First-principles data

1. La2K2SSe3 (space group P3m1, no. 156): SevenNet-0+D3(BJ) (machine-learned potential) E_f -1.91 eV/atom
2. BeMgZn2Te4 (space group P-42m): DFT-PBEsol E_f -0.46 eV/atom
3. ZnCu4Ni4 (space group I4/mmm, no. 139): DFT (r2SCAN) E_f -0.02 eV/atom
4. AgMg4Sr5 (space group P4/mmm, no. 123): DFT (r2SCAN) E_f -0.07 eV/atom
5. Ti3ZrB2 (space group Cm, no. 8): mBEEF E_f -0.46 eV/atom
6. Al4Pt3PdBa2 (space group P-4m2, no. 115): DFT (r2SCAN) E_f -0.91 eV/atom
7. KLuW2O8 (space group C2/c): DFT (r2SCAN) E_f -2.76 eV/atom
8. AlTi3 (space group P63/mmc, no. 194): optB88-vdW (remark: doubtful: it includes the strain energy of another functional's geometry) E_f -0.29 eV/atom; vs experimental value: formation enthalpy -101.2 kJ/mol (from fcc Al and alpha-Ti)
9. ZnMgScY (space group P4mm, no. 99): DFT (r2SCAN) E_f -0.23 eV/atom
10. Ta13Sn3 (space group Amm2): DFT (r2SCAN) E_f 0.00 eV/atom
11. K2NiF4-type AlNdCaO4 (space group I4mm, no. 107): r2SCAN+U E_f -3.55 eV/atom
12. Au3BaGe (space group I4mm, no. 107): hybrid DFT (HSE06) (remark: doubtful: it includes the strain energy of another functional's geometry) E_f -0.50 eV/atom
13. Ca2Pd2Au (space group C2/c): DFT (r2SCAN) E_f -0.76 eV/atom
14. CaTeSe2 (space group P4/mmm, no. 123): r2SCAN+rVV10 E_f -1.08 eV/atom
15. Au3K3As2 (space group R-3m, no. 166): r2SCAN+rVV10 E_f -0.54 eV/atom
16. SnMn16Si15O48 (space group P1, no. 1): r2SCAN+U E_f -2.65 eV/atom